DFT results

According to r2SCAN with HSE06 band edges, a Sn-for-Sb substitution (Sn_Sb) in half-Heusler YNiSb (defect formation energy minimized over growth conditions) has a formation energy with Fermi level at valence band top (charge 0) of 0.05 eV and a formation energy with Fermi level at valence band top (charge -1) of 0.07 eV.
According to r2SCAN with HSE06 band edges, a Zn-on-Ag antisite defect (Zn_Ag) in Ag2Zn3F8 (space group C2/m, No. 12) (defect formation energy minimized over growth conditions) has a formation energy with Fermi level at valence band top (charge -1) of 6.28 eV.
At the r2SCAN+rVV10 with HSE06 band edges level, a Mg-for-As substitution (Mg_As) in monoclinic arsenic selenide (space group P21/c, No. 14) (site 4e, (x, y, z) = (0.37, 0.2, 0.76), μ limit with the lowest defect E_form) (remark: further charges may be stable) shows a formation energy with Fermi level at valence band top (charge +1) of 1.03 eV and a formation energy with Fermi level at valence band top (charge -1) of 2.08 eV.
According to r2SCAN with HSE06 band edges, a Mn-for-Si substitution (Mn_Si) in BaSi7N10 (space group Pc, No. 7) (Wyckoff position 2a at (0.42, 0.03, 0.34), chemical potentials most favourable to the defect) (remark: further charges may be stable) has a formation energy with Fermi level at valence band top (charge +1) of 0.39 eV, a formation energy with Fermi level at valence band top (charge 0) of 1.98 eV, a formation energy with Fermi level at valence band top (charge -1) of 4.42 eV, a formation energy with Fermi level at valence band top (charge -2) of 7.58 eV and a formation energy with Fermi level at valence band top (charge -3) of 12.92 eV.